Calculated properties

| Formula | Symmetry | Theory | Unit cell volume (14 atoms) [Å³] |
|---|---|---|---|
| Ag9Sn5 | P3m1, trigonal | vdW-DF-C09 | 287.4 |